DFT results

Pb2FeH6 (space group Fm-3m) was studied in DFT-PBEsol (remark: without LO-TO splitting), where its maximum zone-center phonon frequency (no LO-TO splitting) equals 1619 cm-1.

Within r2SCAN+D3(BJ), BaO6Pd2Ra (space group P3m1) (remark: without LO-TO splitting) is found to have a maximum zone-center phonon frequency (no LO-TO splitting) of 604 cm-1.